According to r2SCAN with HSE06 band edges, O-site F in triclinic ZnGa₃ON₃ in P1 (1a site (0.48, 0.48, 0.7), in equilibrium with the host's decomposition products) has a ΔEf(q = +1) with the Fermi energy at the VBM of -0.92 eV and a ΔEf(q = 0) with the Fermi energy at the VBM of 1.67 eV.
According to r2SCAN with HSE06 band edges, Zn-site Na in ZnO (at the defect's most favorable μ limit) (remark: further charges may be stable) has a ΔEf(q = -1) with the Fermi energy at the VBM of 2.29 eV.
According to r2SCAN+rVV10 with HSE06 band edges, interstitial H in Cu2CdGeTe2Se2 in Fmm2 (in the growth that favours it most) has a ΔEf(q = +1) with the Fermi energy at the VBM of 1.30 eV, a ΔEf(q = 0) with the Fermi energy at the VBM of 1.89 eV and a ΔEf(q = -1) with the Fermi energy at the VBM of 2.67 eV.
According to r2SCAN with HSE06 band edges, a W monovacancy in cubic Cu₆SnWS₈ in F4̄3m (at the defect's most favorable μ limit) has a ΔEf(q = -3) with the Fermi energy at the VBM of 6.66 eV.
According to r2SCAN with HSE06 band edges, O-site Cl in rhombohedral Li₈PbO₆ in R3̄ (at the defect's most favorable μ limit) (remark: further charges may be stable) has a ΔEf(q = +1) with the Fermi energy at the VBM of -0.39 eV and a ΔEf(q = -1) with the Fermi energy at the VBM of 6.57 eV.
According to r2SCAN with HSE06 band edges, S-site P in tetragonal Cu₂S in P4₃2₁2 (at the defect's most favorable μ limit) has a ΔEf(q = -1) with the Fermi energy at the VBM of 1.50 eV.
At the r2SCAN with HSE06 band edges level, O vacancy in AuOF in R-3 (in equilibrium with the phases into which the crystal would decompose) (remark: further charges may be stable) shows a ΔEf(q = 0) with the Fermi energy at the VBM of 1.56 eV and a ΔEf(q = -1) with the Fermi energy at the VBM of 4.24 eV.
According to r2SCAN with HSE06 band edges, a Sr monovacancy in trigonal Sr₃P₆O₆N₈ in P3̄ (2d site at fractional coordinates 1/3, 2/3, 0.12, in equilibrium with the competing phases the host would decompose into) has a ΔEf(q = 0) with the Fermi energy at the VBM of 5.62 eV, a ΔEf(q = -1) with the Fermi energy at the VBM of 6.42 eV and a ΔEf(q = -2) with the Fermi energy at the VBM of 7.43 eV.
According to r2SCAN+rVV10 with HSE06 band edges, W-site Ru in 2H-WS₂ (at the defect's most favorable μ limit) has a ΔEf(q = +2) with the Fermi energy at the VBM of 1.95 eV, a ΔEf(q = +1) with the Fermi energy at the VBM of 1.89 eV, a ΔEf(q = 0) with the Fermi energy at the VBM of 2.37 eV, a ΔEf(q = -1) with the Fermi energy at the VBM of 3.73 eV and a ΔEf(q = -2) with the Fermi energy at the VBM of 5.42 eV.
According to r2SCAN with HSE06 band edges, Mg on Na's site in KNaNdTaO5 in P4/nmm (in the growth that favours it most) has a ΔEf(q = +1) with the Fermi energy at the VBM of -3.39 eV.
According to r2SCAN with HSE06 band edges, Mg on Al's site in alpha-CaAlF5 in C2/c (in the growth that favours it most) (remark: further charges may be stable) has a ΔEf(q = 0) with the Fermi energy at the VBM of 0.64 eV and a ΔEf(q = -1) with the Fermi energy at the VBM of 3.91 eV.
At the r2SCAN with HSE06 band edges level, Ge-site Sb in post-perovskite MgGeO₃ (at the defect's most favorable μ limit) (remark: further charges may be stable) shows a ΔEf(q = +1) with the Fermi energy at the VBM of -2.37 eV and a ΔEf(q = -1) with the Fermi energy at the VBM of 6.54 eV.